Calculations on orthorhombic Cs2MnV2O6Br2 (Cmm2, no. 35) with r2SCAN meta-GGA yield a volume of the unit cell of 580.3 Å³, a number of formula units Z of 2 and a volume per atom of 22.32 Å³.